Simulation summary

When ordered Na₀.₅Li₀.₅ScTe₂ (I-4) is calculated with mBEEF, the unit-cell volume (16 atoms) is 585.3 Å³.
When AuScZn₂ (Fm-3m) is calculated with DFT (PBEsol), the unit-cell volume is 252.5 Å³ and the number of formula units Z is 4.
When Pb₃Sn₂ZnSe₆ (P4mm) is calculated with r2SCAN meta-GGA, the unit cell volume is 330.6 Å³ and the number of formula units Z is 1.
When AlScO₃ (R32) is calculated with PW91, the volume of the unit cell (hexagonal axes, Z = 6) is 310.3 Å³.
We ran r2SCAN meta-GGA on RbScTiO₄ (I-4) and found that its cell volume (14 atoms) is 288.1 Å³.
When La2SbN (P4/nmm) is calculated with r2SCAN+rVV10, the unit cell volume (Z = 2) is 214.6 Å³ and the volume per atom is 26.82 Å³.
When Mg₁₅Ni₁₆PdO₃₂ (I4/mmm) is calculated with r2SCAN+U, the unit-cell volume is 1188 Å³ and the number of formula units Z is 2.
When Mn₂Fe₃Al₃ (Immm) is calculated with r2SCAN meta-GGA, the unit cell volume is 210.2 Å³, the number of formula units Z is 2 and the volume per atom is 13.14 Å³.